Calculated properties

compound  space group  case  functional  result
HgBi16Sr7O48  P-31m  -  HSE06  calculated band-gap energy 2.45 eV
IrNi2Mn  P4/mmm  -  r2SCAN  NN Mn–Ir separation 2.57 Å; dNN(Ni–Ni) 2.57 Å
OsBa2O6  Fm-3m  -  r2SCAN  K0 64 GPa
InCd2AgS4  I-42m  S-site F  HSE06  (0/+1) CTL above the VBM 1.74 eV; (0/+1) CTL below the CBM 0.03 eV
ordered Rb0.5K0.5Cl3  P2/m  -  r²SCAN+rVV10  calculated minimum direct band gap 2.77 eV
antifluorite Li2Te  -  -  r²SCAN shifted to the HSE06 gap  lowest photon energy with direct absorption coefficient α_dir ≥ 10 μm⁻¹ 4.55 eV; α_dir(589 nm) 0.00 per μm; η_max of an ideal 0.5 μm thick solar cell (direct transitions only) 0.0 %
Al2GaTlCl8  P-3m1  -  r²SCAN+rVV10 shifted to the HSE06 gap  long-wavelength refractive index 1.67; high-frequency dielectric constant 2.79; real refractive index (589 nm) 1.70; birefringence in the long-wavelength limit 0.056; birefringence value (Δn) at λ = 589 nm 0.062; Abbe's number 30
InIr2Mg4Si  P-6m2  -  r2SCAN  plasma energy 4.81 eV; rms Fermi velocity ⟨v_F²⟩^(1/2) 5.07 ×10⁵ m/s; product of resistivity and mean free path 12.9 ×10⁻¹⁶ Ω m²; minimum plasma energy ħω_p 2.86 eV; maximum plasma frequency 5.53 eV; resistivity × MFP along the best axis 10.8 ×10⁻¹⁶ Ω m²
NpRh2Ag3S6  C2/m  -  r2SCAN  magnitude of ms(Np) with SOC 3.21 μB
W2AlCoO8  P-1  -  r²SCAN+U shifted to the HSE06 gap  refractive index at 589 nm in a direction 35° from the b axis 2.38; principal refractive index at 589 nm (axis inclined 46° to c) 2.50; 589 nm refractive index along an indicatrix axis inclined at 31° to a 2.53
Al6Ni5Co  Cmmm  -  r2SCAN  plasma energy 5.04 eV; rms Fermi velocity ⟨v_F²⟩^(1/2) 5.73 ×10⁵ m/s; product of resistivity and mean free path 12.0 ×10⁻¹⁶ Ω m²; minimum plasma energy ħω_p 4.45 eV; maximum plasma frequency 5.39 eV; resistivity × MFP along the best axis 10.4 ×10⁻¹⁶ Ω m²
ScZrPt2  Cmcm  -  r2SCAN  occupation n_3d per Sc atom 1.8; EF-referenced center of mass of the occupied Sc 3d partial DOS -3.12 eV; occupation n_4d per Zr atom 2.9; EF-referenced center of mass of the occupied Zr 4d partial DOS -2.95 eV; occupation n_5d per Pt atom 8.9; EF-referenced center of mass of the occupied Pt 5d partial DOS -4.11 eV
MoCu2Se4  I-42m  +1.2% shear strain between [100] and [001]  LDA  calculated min. direct gap 0.996 eV
C18H10Cl2O2S2  P-1  -  r²SCAN+D3(BJ)  maximum first-shell C–neighbour separation r_max 1.491 Å
Pd2La2O7  Fd-3m  -  r2SCAN  occupation n_2p per O atom 4.8; O 2p-band center vs. VBM (occupied states) -2.58 eV
SnMgF6  R-3  -  r2SCAN  self-trapping energy EST of a hole 1.76 eV; single-particle level of the hole polaron measured from the VBM 4.18 eV; hole polaron hopping barrier 0.20 eV